tetragonal Rh2CuGa (P4/mmm) by r²SCAN → unit cell volume (Z = 1) 52.24 Å³
W2MoS3Se3 (Cm) by PBE+D3(BJ) → unit cell volume (18 atoms) 335.3 Å³